According to r2SCAN and r2SCAN+rVV10, ordered In0.75Al0.25As [P-43m] has a max. EO coefficient rij of 2.75 pm/V, a max. electro-optic FOM (n³r) of 99.8 pm/V, a max. EO figure of merit n³r/εr (εr parallel to the field) of 7.34 pm/V and a n of 3.31.